Task: estimate the optB88-vdW result for a Nb3 Rh1(110) slab (Fm-3m) (film thickness 9.0 Å).
Answer: density of states within about 0.2 eV of the Fermi energy 0.913 states/eV per atom

Task: estimate the r²SCAN result for a Ge3 Ni2 Y3(100) slab (Cmcm) (outermost layer Ge3 Ni2 Y3, subsurface Ge3 Ni2 Y3).
Answer: γ_surf 1.72 J m⁻²

Q: What does PET-OMat-S (machine-learned potential) give for Mg2CuAlSe4 (I-42m)?
A: The bulk modulus is 54 GPa.

Task: estimate the r2SCAN+rVV10 with HSE06 band edges result for nitrogen replacing selenium (N_Se) in Hg2 P2 Se6 (C2/c) (Wyck. 8f, x/a = 0.13, y/b = 0.2, z/c = 0.61) (remark: further charges may be stable).
Answer: N_unpaired (q = 0) 1 and N_unpaired (q = -1) 0.00

Q: What does r²SCAN give for rutile TaO2 (P42/mnm) (remark: has imaginary modes)?
A: The largest imaginary phonon frequency is -91 1/cm.

Task: estimate the GGA-PBEsol result for Cd1 Hg1 S1 Te1 (Pmm2) ((001) in-plane biaxial strain of +1.6%, no out-of-plane cell relaxation).
Answer: elastic strain energy 4.923 meV/atom and average in-plane stress (tensile positive) 1.620 GPa

Task: estimate the r2SCAN+rVV10 result for Br1 Cl1 Ge1 Pr2 (P3m1).
Answer: V/N 30.5 Å³/atom

Task: estimate the r2SCAN+rVV10 result for Br8 Li2 Np1 Sr1 (P-1).
Answer: calculated bandgap energy 1.60 eV

Q: What does r²SCAN give for Ga1 In6 Mg5 (Immm)?
A: The L* value is 94, the colour parameter a* is 0.00, the CIE 1976 b* coordinate is -1 and the chroma in the CIE L*a*b* colour space is 1.

Task: estimate the r²SCAN result for Al1 Co2 Tb2 (Immm).
Answer: number of 5d electrons per terbium atom in filled states 2.3, occupied Tb 5d band centre relative to E_F -2.11 eV, number of 3d electrons per cobalt atom in filled states 7.9, occupied Co 3d band centre relative to E_F -1.92 eV, number of 3p electrons per aluminum atom in filled states 2.4 and occupied Al 3p band centre relative to E_F -2.46 eV

Task: estimate the r2SCAN with HSE06's shift result for amorphous Hf55Zr29Si16 oxide (remark: a learned potential made the glass).
Answer: calculated optical band gap E_g from the Tauc plot 5.349 eV and index of refraction (n) for 633 nm light 2.048

Task: estimate the r2SCAN+rVV10 result for Br3 Sb1 Sr3 (Pm-3m).
Answer: shortest Sr–Br distance 3.19 Å and shortest Sr–Sb distance 3.19 Å

Q: What does r2SCAN+D4 give for Mg2SiO4 (Fd-3m) (+1% biaxial strain in the (110) plane)?
A: The lowest zone-centre optic mode frequency (negative when imaginary) is 203.6 1/cm, the mean electronic dielectric constant ε_∞ is 2.905 and the directionally averaged long-wavelength refractive index is 1.704.
In the lab, unstrained Mg2SiO4 (olivine) shows a refractive index of 1.651 (at 589 nm, mean index).

Q: What does r2SCAN+rVV10 give for the NbGa3(001)/PtO2(100) interface (remark: this method failed a lab check: work of separation)?
A: The work of separation is 3.92 J m⁻².

Q: What does r²SCAN give for As1 B2 In2 P3 (P-4m2)?
A: The lowest zone-centre optic mode frequency (negative when imaginary) is 35.10 1/cm.

Task: estimate the HSE06 + spin-orbit coupling result for mobile electrons in wurtzite-stannite Cu2CdSiSe4.
Answer: maximum S²σ/τ at 300 K 1.5 ×10¹⁰ W/(m K² s), maximum S²σ/τ at 600 K 4.1 ×10¹⁰ W/(m K² s) and maximum S²σ/τ at 900 K 7.4 ×10¹⁰ W/(m K² s)